1. CaHfN2 in #122: GGA-PBEsol cell volume 257.1 Å³, number of formula units Z 4
2. HfCr2Ta3N6 in Pmm2: MACE-MPA-0 (machine-learned potential) cell volume V 124.3 Å³, number of atoms in the cell 12
3. LiTiRhGe in #216: GGA-PBEsol cell volume (16 atoms) 214.1 Å³
4. Be2CuGaTe4 in #121: r²SCAN volume of the unit cell (Z = 2) 398.8 Å³